r²SCAN gives monoclinic Cu1 Ir1 La4 in No. 11 an unscreened intraband plasma energy of 2.81 eV, a minimum unscreened plasma energy over polarizations of 2.37 eV, a lowest plasmon frequency of 11.10 eV, a plasmonic figure of merit −ε′/ε″ at 633 nm of 0.65, a solar absorptance of an opaque sample of 37 % and a visible transmittance T_vis at a film thickness of 10 nm of 33 %.
r2SCAN+rVV10 gives Cs2NbBr2Cl4 in I4/mmm a valence-band effective DOS at 300 K of 3.8e+19 cm⁻³, a splitting between the top valence band and the next same-spin band of 2.45 eV and a separation of the valence-band edges of the two spin channels of 2.09 eV.